DFT results

With DFT-r2SCAN, we obtain for substitutional B on the C site (BC) (site 1 of 4) in GeSi₄C₄Sn [P3m1, trigonal] (1-in-12 replacement) a DOS within ~0.4 eV of E_F of 0.058 states/eV per atom.